Simulation summary

- a-As₃₈Ge₂₇Se₃₅: r²SCAN+rVV10 (remark: a learned potential made the glass; this method failed its lab check; its conductivities tend to be low) kAF (T = 600 K) 0.169 W m⁻¹ K⁻¹
- Ba₆P₂NBr₃ (space group C2/m): HSE theoretical direct gap Eg^dir 1.96 eV, theoretical Eg (with SOC) 1.90 eV
- Mg2Ta2O7 (space group C2/m): GGA-PBEsol onset energy of strong light absorption (abs. coeff. 10/μm) 4.516 eV, R(589 nm) 11.89 %, refractive index at 589 nm 2.052, absorption index k at 589 nm 0.000, refractive index at 193 nm 2.414, absorption index k at 193 nm 0.721
- MoP₂O₈ (space group P2₁2₁2): r²SCAN+rVV10 ratio of bulk modulus to shear modulus 1.81, speed of longitudinal sound waves 5.12 km s⁻¹, shear wave velocity 2.89 km s⁻¹, average sound velocity 3.21 km s⁻¹, Debye characteristic temperature 414 K, minimum lattice thermal conductivity κ_min 1.1 W m⁻¹ K⁻¹
- PuFeAl₂ (space group Cmcm): r²SCAN D_calc 8.46 g cm⁻³, formation energy ΔEcp relative to the most competing phases 43 meV per atom, E_coh per atom 4.10 eV atom⁻¹, N(EF) 0.40 per eV per atom
- K₂Mg₅In₃ (space group I4/mmm): r²SCAN volume-specific absorption cross-section σ_abs/V of a small sphere in H₂O (400–700 nm) 11 μm²/μm³, volume-specific absorption cross-section σ_abs/V of a small sphere in H₂O (700–1350 nm) 4.4 μm²/μm³
- MgAg₇Zn₄ (space group P1̄): r²SCAN (remark: metallic, and in good metals electrons carry most of the heat) ratio of bulk modulus to shear modulus 3.50, speed of longitudinal sound waves 3.88 km s⁻¹, shear wave velocity 1.77 km s⁻¹, average sound velocity 1.99 km s⁻¹, Debye characteristic temperature 234 K, minimum lattice thermal conductivity κ_min 0.64 W m⁻¹ K⁻¹
- C₈H₄O₆U (space group C2/c): r²SCAN+rVV10 U-site Vzz 101 ×10²¹ V/m², ηQ(U) 0.31
- SrYAgTe₂Se (space group Cmcm): r²SCAN+rVV10 Ag-projected ⟨ωph⟩ 87 cm^-1, Sr-projected ⟨ωph⟩ 92 cm^-1, Y-projected ⟨ωph⟩ 126 cm^-1, Te-projected ⟨ωph⟩ 100 cm^-1, Se-projected ⟨ωph⟩ 136 cm^-1
- WMoSSe₂Te (space group P3m1), (0001) biaxial strain, ε = +2%: r²SCAN+D3(BJ) V/N 21.6 Å3/atom
- zircon-type LaVO₄, V(2p3/2) photoemission peak: HSE binding energy below the valence band edge 513.87 eV
- C2/c Nb2O5(001) on I41/a BaAu2O4(110): r²SCAN+rVV10 with HSE06 band edges valence band lineup (Nb₂O₅ measured from BaAu₂O₄) -1.23 eV, conduction band lineup (Nb₂O₅ measured from BaAu₂O₄) -0.13 eV